First-principles data

BaCr2H6 (space group #65) by HSE06 -> calculated smallest direct band-gap energy E_g,dir 0.72 eV
xenon dibromide (XeBr2) (space group #26) by r²SCAN+rVV10 -> calculated smallest direct band-gap energy E_g,dir 1.75 eV